According to HSE06, AsGa₃N₄ [R3m, rhombohedral] (lattice fixed to that of InGa₃N₄) has a computed smallest direct gap of 0.947 eV.
At the PBEsol level, Ni₃MgB [Pm-3m, cubic] shows an elastic shear modulus of 50 GPa and a tensile modulus of 137 GPa.
At the r2SCAN level, SnIr₃Sc₄ [P4/mmm, tetragonal] shows a net spin moment of 0.00 μB/atom.
At the PBEsol level, AlV₅ [P4/mmm, tetragonal] shows a ΔEf of -0.10 eV atom⁻¹.
At the r2SCAN level, ScZn₂SbO₆ [R3, rhombohedral] shows a computed min. direct gap of 3.35 eV.
At the r2SCAN level, Ir₂Rh₃Ca₂B₄ [Fmmm, orthorhombic] shows an interband imaginary permittivity ε″ at 0.5 eV of 16, an interband imaginary permittivity ε″ at 0.75 eV of 21, an interband imaginary permittivity ε″ at 1 eV of 16, an interband imaginary permittivity ε″ at 1.25 eV of 22, an interband imaginary permittivity ε″ at 1.5 eV of 25 and an interband imaginary permittivity ε″ at 2 eV of 15.
According to r2SCAN+rVV10, ZrBa₆O₈ [Fm-3m, cubic] has an elastic shear modulus of 43 GPa and a tensile modulus of 109 GPa.
At the Boltzmann equation in r2SCAN+U level, NiPdB₂O₆ [R-3, rhombohedral] (temperature: 300) shows a mean relative phonon linewidth at 300 K (BTE, r2SCAN+U) of 0.80 % and a coherence fraction κC/κL at 300 K (r2SCAN+U, BTE) of 0.84 %.